Computed values

| Formula | Symmetry | Theory | Result |
|---|---|---|---|
| Ga2Rh5Fe | I4/mmm, tetragonal | r2SCAN meta-GGA | unit cell volume (16 atoms) 217.4 Å³; volume per atom 13.59 Å³ |
| Sc16O21 | P-1, triclinic | r2SCAN meta-GGA | unit cell volume 445.1 Å³; number of formula units Z 1 |
| CaKAs | P4/nmm, tetragonal | HSE06 hybrid DFT | unit cell volume (6 atoms) 201.9 Å³ |
| inverse perovskite PbBa3O | - | r2SCAN+rVV10 | unit cell volume (5 atoms) 162.2 Å³ |
| Ta3NbCr2 | P4/mmm | r2SCAN meta-GGA | unit cell volume 94.76 Å³; number of formula units Z 1 |
| LiKTe | P4/nmm, tetragonal | r2SCAN meta-GGA | unit cell volume 179.8 Å³; number of atoms in the cell 6 |
| Ga4Tl3RbSe4Te4 | C222, orthorhombic | MACE-MPA-0 (machine-learned potential) | unit cell volume (32 atoms) 1006 Å³; volume per atom 31.44 Å³ |
| IrMnCaSi2 | I-4m2, tetragonal | r2SCAN meta-GGA | unit cell volume (10 atoms) 165.2 Å³ |
| AuIrS2 | R-3m | r2SCAN-L | unit cell volume (hexagonal axes, Z = 3) 235.2 Å³; volume per atom 19.60 Å³ |
| AlGa2P3 | P3m1, trigonal | DFT (PBEsol) | unit cell volume 121.7 Å³; number of atoms in the cell 6 |
| ZrHfSiGeO8 | I-4m2, tetragonal | SevenNet-l3i5 (machine-learned potential) | unit cell volume 278.0 Å³; number of formula units Z 2; volume per atom 11.58 Å³ |
| Zn6K2O7 | P42/mnm, tetragonal | MACE-MPA-0 (machine-learned potential) | unit cell volume 413.6 Å³; number of formula units Z 2 |